Compound  Space group  Method  Result
TiMnSr$_3$O$_7$  I4mm  DFT-r2SCAN  magnetic moment 0.00 μB per formula unit
SnNiAg$_2$S$_4$  Fmm2  DFT-r2SCAN  total magnetic moment 0.00 μB/formula unit